tetragonal PtSe (No. 131) by r2SCAN => unit-cell volume 86.59 Å³, number of atoms in the cell 4
cubic double perovskite NbAlSr2O6 by r²SCAN+rVV10 => unit cell volume 468.8 Å³, number of atoms in the cell 40
orthorhombic Au3Pt2Ba (No. 65) by PET-OMat-S (machine-learned potential) => unit cell volume 258.3 Å³, number of formula units Z 2, volume per atom 21.52 Å³
tetragonal Al4ZnPd (No. 97) by PET-OMat-S (machine-learned potential) => volume of the conventional unit cell 195.1 Å³, number of formula units Z 2, volume per atom 16.26 Å³
La2MoN3 (Immm) by r2SCAN => conventional cell volume 190.2 Å³, number of formula units Z 2
hexagonal Ag3Ca3AsP2 (No. 189) by r2SCAN => unit cell volume (Z = 1) 183.5 Å³
CdHgSe2 (R-3m) by PBEsol => conventional cell volume (hexagonal axes) 271.3 Å³, number of formula units Z 3
Laves phase Bi2Rb by r2SCAN => cell volume V 896.6 Å³, number of formula units Z 8
SrGa2O4 (C2) by MS-B86bl => volume of the conventional unit cell 422.3 Å³, number of atoms in the cell 28
monoclinic Sn6Ru5Co (No. 12) by HSE06 => cell volume V 463.2 Å³, number of atoms in the cell 24
hexagonal TiS (No. 194) by PBE => volume of the unit cell (4 atoms) 59.44 Å³
Zn2AsI (P-6m2) by revPBE => conventional cell volume 96.90 Å³, number of formula units Z 1
trigonal In6PAs3Sb2 (No. 156) by PET-MAD-S 1.6 (machine-learned potential) => unit cell volume 360.2 Å³, number of atoms in the cell 12
delta′-Ti2N by r2SCAN => volume of the conventional unit cell (Z = 4) 150.9 Å³
monoclinic Nb2LaO6 (No. 12) by r2SCAN => unit cell volume (Z = 2) 256.3 Å³
YNi2B2C (I4/mmm) by PBE => unit-cell volume 130.8 Å³, number of formula units Z 2
rhombohedral ordered Sn0.5Ge1.5O3 (No. 146) by optB88-vdW => conventional cell volume (hexagonal axes, 30 atoms) 441.0 Å³, volume per atom 14.70 Å³
monoclinic CuCoPtTi (No. 11) by r2SCAN => volume of the conventional unit cell (8 atoms) 104.0 Å³
monoclinic Pb2SeSO6 (No. 6) by optB88-vdW => volume of the unit cell 157.8 Å³, number of formula units Z 1
Si3C2Ge (Cm) by PET-MAD-S 1.6 (machine-learned potential) => cell volume V 313.8 Å³, number of atoms in the cell 24
orthorhombic IrRhSi (No. 62) by r2SCAN => volume of the unit cell 160.4 Å³, number of formula units Z 4
PbSiO3 (Pm-3m) by r²SCANh => unit cell volume 50.60 Å³, number of atoms in the cell 5, volume per atom 10.12 Å³
rhombohedral Nb6UKCl18 (No. 146) by r²SCAN+U => unit-cell volume (hexagonal axes) 1998 Å³, number of formula units Z 3
monoclinic V4MgO10 (No. 4) by r²SCAN+U => volume of the conventional unit cell (30 atoms) 383.1 Å³, volume per atom 12.77 Å³